First-principles data

At the DFT (r2SCAN) level, orthorhombic Sr3Au4Zn4 (Immm) shows a ρ × λ (worst axis) of 18.3 ×10⁻¹⁶ Ω m². According to DFT (r2SCAN), PtZnAl2 (Cmcm) has a ρ × λ (worst axis) of 19.2 ×10⁻¹⁶ Ω m². According to DFT (r2SCAN), tetragonal La2RhAu3Sn4 (P-4m2) has a ρ × λ (worst axis) of 23.8 ×10⁻¹⁶ Ω m². At the DFT (r2SCAN) level, tetragonal Rh3GaAl2 (P4/mmm) shows a ρ × λ (worst axis) of 18.4 ×10⁻¹⁶ Ω m². According to DFT (r2SCAN), monoclinic La3Mg7Cu4 (C2/m) has a ρ × λ (worst axis) of 29.0 ×10⁻¹⁶ Ω m². According to DFT (r2SCAN), orthorhombic Ba2Fe2N3 (Cmce) has a ρ × λ (worst axis) of 145 ×10⁻¹⁶ Ω m². At the DFT (r2SCAN) level, tetragonal SrAu5In (I-4m2) shows a ρ × λ (worst axis) of 23.3 ×10⁻¹⁶ Ω m². According to DFT (r2SCAN), SmCr2B6 (Immm) has a ρ × λ (worst axis) of 22.3 ×10⁻¹⁶ Ω m².